Simulation summary

YCu₅In₇ in Imm2
functional: DFT (r2SCAN)
unscreened Drude ħω_p: 4.87 eV
minimum unscreened ħω_p over polarizations: 4.62 eV
lowest plasmon excitation energy: 12.27 eV
localised surface plasmon Q factor (−ε_1/ε_2) for 633 nm light: 0.39
solar absorptivity of the opaque material: 31 %
luminous transmittance T_lum for a 10 nm thin film: 12 %

Sr₃Ni₄Al₂ in C2/m
functional: DFT (r2SCAN)
unscreened Drude ħω_p: 3.56 eV
minimum unscreened ħω_p over polarizations: 1.85 eV
lowest plasmon excitation energy: 11.09 eV
localised surface plasmon Q factor (−ε_1/ε_2) for 633 nm light: 0.33
solar absorptivity of the opaque material: 41 %
luminous transmittance T_lum for a 10 nm thin film: 37 %

Hf₂ZnN in P6₃/mmc
functional: DFT (r2SCAN)
unscreened Drude ħω_p: 3.95 eV
minimum unscreened ħω_p over polarizations: 2.87 eV
lowest plasmon excitation energy: 15.54 eV
solar absorptivity of the opaque material: 45 %
luminous transmittance T_lum for a 10 nm thin film: 26 %
width of the photon-energy range with hyperbolic dispersion: 0.00 eV

LaCu₅Al₇ in Imm2
functional: DFT (r2SCAN)
unscreened Drude ħω_p: 4.74 eV
minimum unscreened ħω_p over polarizations: 4.28 eV
lowest plasmon excitation energy: 15.03 eV
localised surface plasmon Q factor (−ε_1/ε_2) for 633 nm light: 0.06
solar absorptivity of the opaque material: 36 %
luminous transmittance T_lum for a 10 nm thin film: 14 %

CaNi₂GeSi in I4mm
functional: DFT (r2SCAN)
unscreened Drude ħω_p: 5.37 eV
lowest plasmon excitation energy: 16.28 eV
localised surface plasmon Q factor (−ε_1/ε_2) for 633 nm light: 0.26
solar absorptivity of the opaque material: 40 %
luminous transmittance T_lum for a 10 nm thin film: 45 %
width of the photon-energy range with hyperbolic dispersion: 0.00 eV

Sc2MnAl in P4/mmm
functional: DFT (r2SCAN)
unscreened Drude ħω_p: 3.89 eV
minimum unscreened ħω_p over polarizations: 3.26 eV
lowest plasmon excitation energy: 13.96 eV
solar absorptivity of the opaque material: 46 %
luminous transmittance T_lum for a 10 nm thin film: 30 %
width of the photon-energy range with hyperbolic dispersion: 0.00 eV

YMgPdCu in F-43m
functional: DFT (r2SCAN)
unscreened Drude ħω_p: 6.15 eV
lowest plasmon excitation energy: 12.26 eV
localised surface plasmon Q factor (−ε_1/ε_2) for 633 nm light: 2.1
solar absorptivity of the opaque material: 27 %
luminous transmittance T_lum for a 10 nm thin film: 60 %
absorptive part ε_2 of the interband dielectric function averaged from 800 to 2500 nm: 29

NiCu5Zn4 in P4/mmm
functional: DFT (r2SCAN)
unscreened Drude ħω_p: 7.78 eV
minimum unscreened ħω_p over polarizations: 7.55 eV
lowest plasmon excitation energy: 13.51 eV
localised surface plasmon Q factor (−ε_1/ε_2) for 633 nm light: 2.1
solar absorptivity of the opaque material: 21 %
luminous transmittance T_lum for a 10 nm thin film: 40 %

La₂Rh₂In in P4/mbm
functional: DFT (r2SCAN)
unscreened Drude ħω_p: 2.83 eV
minimum unscreened ħω_p over polarizations: 2.46 eV
lowest plasmon excitation energy: 11.46 eV
localised surface plasmon Q factor (−ε_1/ε_2) for 633 nm light: 0.14
solar absorptivity of the opaque material: 40 %
luminous transmittance T_lum for a 10 nm thin film: 23 %

Sr₃MgCu₃ in Cmcm
functional: DFT (r2SCAN)
unscreened Drude ħω_p: 2.89 eV
minimum unscreened ħω_p over polarizations: 2.38 eV
lowest plasmon excitation energy: 7.46 eV
localised surface plasmon Q factor (−ε_1/ε_2) for 633 nm light: 1.2
solar absorptivity of the opaque material: 29 %
luminous transmittance T_lum for a 10 nm thin film: 44 %

YAu₄In in P4/mmm
functional: DFT (r2SCAN)
unscreened Drude ħω_p: 6.02 eV
minimum unscreened ħω_p over polarizations: 5.37 eV
lowest plasmon excitation energy: 10.87 eV
localised surface plasmon Q factor (−ε_1/ε_2) for 633 nm light: 1.2
solar absorptivity of the opaque material: 26 %
luminous transmittance T_lum for a 10 nm thin film: 36 %

Pd₃P in Pnma
functional: DFT (r2SCAN)
unscreened Drude ħω_p: 3.83 eV
minimum unscreened ħω_p over polarizations: 3.66 eV
lowest plasmon excitation energy: 17.94 eV
localised surface plasmon Q factor (−ε_1/ε_2) for 633 nm light: 0.22
solar absorptivity of the opaque material: 42 %
luminous transmittance T_lum for a 10 nm thin film: 29 %

KHf₂Te₄ in C2/m
functional: r2SCAN+rVV10
unscreened Drude ħω_p: 2.76 eV
minimum unscreened ħω_p over polarizations: 0.28 eV
lowest plasmon excitation energy: 0.92 eV
interband threshold energy E_ib: 0.96 eV
width of the transparent window on the high-energy side of the plasmon: 0.04 eV
solar absorptivity of the opaque material: 68 %

Pt₁₂Ga₃Sb in P4/mmm
functional: DFT (r2SCAN)
unscreened Drude ħω_p: 2.32 eV
minimum unscreened ħω_p over polarizations: 1.44 eV
lowest plasmon excitation energy: 23.54 eV
solar absorptivity of the opaque material: 41 %
luminous transmittance T_lum for a 10 nm thin film: 10 %
width of the photon-energy range with hyperbolic dispersion: 0.00 eV

MgCu in R3̄m
functional: DFT (r2SCAN)
unscreened Drude ħω_p: 7.51 eV
minimum unscreened ħω_p over polarizations: 7.42 eV
lowest plasmon excitation energy: 11.36 eV
localised surface plasmon Q factor (−ε_1/ε_2) for 633 nm light: 1.3
solar absorptivity of the opaque material: 21 %
luminous transmittance T_lum for a 10 nm thin film: 33 %

Pd₄AgSn in C2/m
functional: DFT (r2SCAN)
unscreened Drude ħω_p: 6.01 eV
minimum unscreened ħω_p over polarizations: 5.40 eV
localised surface plasmon Q factor (−ε_1/ε_2) for 633 nm light: 0.57
solar absorptivity of the opaque material: 34 %
luminous transmittance T_lum for a 10 nm thin film: 32 %
width of the photon-energy range with hyperbolic dispersion: 0.00 eV